According to r²SCAN, rhombohedral MnCu₈Zn₆ (space group R3̄, #148) has a density of states at the Fermi level of 0.29 per eV per atom. At the r²SCAN level, rhombohedral BiTa₃(PO₄)₆ (space group R3, #146) shows a C11 of 108 GPa, a C12 of 30.0 GPa, a C13 of 43.8 GPa, a C33 of 74.6 GPa, a C44 of 48.8 GPa and a C14 of -16.3 GPa. According to r²SCAN+U, Ba2TiMoO6 (space group I4/mmm) has a C11 of 332 GPa, a C12 of 95.9 GPa, a C13 of 105 GPa, a C33 of 307 GPa, a C44 of 71.6 GPa and a C66 of 111 GPa. At the r²SCAN+U level, rhombohedral CaCu₃MnRu₃O₁₂ (space group R3̄, #148) shows a shortest Cu–O bond length of 1.91 Å, a shortest Ru–O bond length of 1.95 Å, a shortest Mn–O bond length of 2.03 Å and a shortest Ca–O bond length of 2.60 Å. According to r²SCAN + spin-orbit coupling, holes in Ru2TiGe (space group Fm-3m) (remark: The undoped crystal's own electrons and holes change the coefficient by 10 μV/K or more up to 10¹⁹ per cm³ at 300 K, up to 10¹⁹ at 600 K and up to 10²⁰ at 900 K, and the second set's often at heavier doping and lower temperature too. Those values hang on the gap, and on giving electrons and holes the same relaxation time. HSE06 gives these bands a gap of 0.69 eV) has a maximum PF/τ at 900 K with a Seebeck coefficient of at least 100 μV/K in magnitude of 24 ×10¹⁰ W/(m K² s). According to r²SCAN+D3(BJ)-ATM, a substitutional In impurity at the Zn site in tetragonal Mg₂ZnO₃ (space group P4₂/mmc, #131) (1 in 4) has a theoretical largest spacing between adjacent energy levels near the Fermi level of 2.163 eV and a theoretical energy gap between occupied and unoccupied states of 0.000 eV. According to r²SCAN, orthorhombic Ca₂NiRhN₂ (space group Pmmm, #47) has a bulk modulus of 117 GPa. At the r²SCAN level, hexagonal Zr₆CoAl₂ (space group P6̄2m, #189) shows a shear modulus of 58 GPa and an elastic modulus (E) of 148 GPa. According to r²SCAN+rVV10, orthorhombic Ba₂LaGeS₅ (space group Cmc2₁, #36) has a C11 of 120 GPa, a C12 of 29.1 GPa, a C13 of 31.0 GPa, a C22 of 58.0 GPa, a C23 of 29.7 GPa and a C33 of 50.6 GPa. According to r²SCAN+rVV10 with HSE06 band edges, Pnma SrIn2O4(001) on F-43m GaP(110) has a valence band discontinuity ΔEv (positive if higher in the film) of -2.01 eV and a conduction band discontinuity ΔEc (positive if higher in the film) of -0.730 eV. At the r²SCAN level, rhombohedral LaMg₂Al₉ (space group R3̄m, #166) shows a real relative permittivity (n² − k²) at 633 nm of -23 and an absorptive part ε2 of the complex permittivity for 633 nm light of 29. According to r²SCAN + spin-orbit coupling, orthorhombic Cd₂PaNpO₈ (space group Cmmm, #65) has a r²SCAN bandgap including SOC of 0.82 eV. According to r²SCAN+rVV10 with HSE06 band edges, Sr(111) in contact with LiNbO₃(112̄0) (lithium niobate structure) has an electron barrier height of 0.40 eV. According to r²SCAN, orthorhombic LaCoGe₂ (space group Cmmm, #65) has a net magnetization of 0.00 Bohr magnetons per atom. At the r²SCAN level, tetragonal Mg₃Ag₂In (space group P4/mmm, #123) shows an atomic volume of 19.5 Å³/atom. According to r²SCAN with HSE06 band edges, a-HfO₂ covered by Be₃Ru (remark: a learned potential made the glass; doubtful) has a hole barrier height of 4.27 eV.